r2SCAN gives Mg2Zn3Ga2 (space group C2/m) a bare intraband plasma frequency ħω_p of 6.94 eV, a lowest unscreened intraband plasma energy over electric-field directions of 4.84 eV, a ħω of the lowest plasmon of 12.66 eV, a LSPR quality factor −ε′/ε″ (λ = 633 nm) of 0.48, a solar absorptance αs (opaque) of 26 % and a VLT (10 nm film) of 13 %. r2SCAN predicts that the niobium nickel phosphide Nb5Ni4P4 (space group I4/m) has an atomic volume of 13.3 Å³/atom. r2SCAN predicts that the barium magnesium iridium silicide BaMgIrSi (space group P4/nmm) has a formation enthalpy of -0.55 eV per atom. r²SCAN+DMFT at 600 K with a fixed double counting gives FeSi2 (space group P4/mmm) (double counting: fixed, bands: r2scan, kelvin: 600) a magnetic-ion PDOS normalized to the total DOS at the poorer DMFT gap edge (0 when the gap is absent or determined by a wide band) of 0.00 %.